Computed values

r²SCAN run on PbO (P63/mmc) finished: conventional cell volume = 69.73 Å³, number of atoms in the cell = 4
SevenNet-l3i5 (machine-learned potential) run on chalcopyrite MgSiAs2 finished: cell volume V = 385.6 Å³, number of formula units Z = 4